Ca2TiVO6 [P4/mmm] was studied in DFT (LDA) (remark: doubtful), where its magnetic moment equals 0.00 μB per formula unit.
ε-iron monosilicide was studied in r2SCAN0 (remark: in its own antiferromagnetic order), where its total magnetization equals 0.00 μB per formula unit.
Within r2SCAN+rVV10, LiAg2VO4 [Pc] is found to have a total magnetic moment of 0.00 μB/formula unit.
orthorhombic Rh$_{2}$Co [Pnma] was studied in DFT (r2SCAN), where its net moment equals 3.19 μB/formula unit.
Within DFT (r2SCAN), hexagonal HfScN$_{2}$ [P6$_{3}$/mmc] is found to have a magnetic moment of 0.00 μB/formula unit.
orthorhombic CdCeRbTe$_{3}$ [Cmcm] was studied in r2SCAN+rVV10, where its total spin moment per formula unit equals 0.00 μB.
tetragonal NiW$_{3}$Ta [P4/nmm] was studied in DFT-PBE, where its magnetic moment equals 0.00 μB/formula unit.
YZn3P3 [R3m] was studied in r2SCAN+rVV10, where its total magnetic moment equals 0.00 μB per formula unit.
Within DFT (r2SCAN), Cu(BF4)F [C2/c] is found to have a magnetic moment of 0.00 μB/formula unit.
MAX-phase niobium gallium carbide was studied in DFT-PBEsol, where its magnetic moment equals 0.00 μB/formula unit.
hexagonal cobalt aluminide [P$\bar{6}$m2] was studied in DFT-PBEsol (remark: another spin order may be lower), where its total magnetic moment per formula unit equals 0.59 μB.
Within hybrid DFT (HSE06), alpha-quartz GeO2 [P3221] is found to have a total magnetic moment per formula unit of 0.00 μB.
Within DFT (r2SCAN), monoclinic LaPoI [P2$_{1}$/c] is found to have a total spin moment of 0.00 μB per formula unit.
Within DFT (r2SCAN), monoclinic Na$_{3}$B$_{4}$C$_{32}$ [P2/m] is found to have a net magnetic moment of 0.00 μB per formula unit.
Within HSE12s, orthorhombic Pd$_{2}$Ni$_{3}$Co$_{3}$ [Pmmm] (remark: another spin order may be lower) is found to have a total magnetic moment of 10.01 μB per formula unit.
L21 InZrPd$_{2}$ was studied in DFT (r2SCAN), where its magnetic moment equals 0.00 μB per formula unit.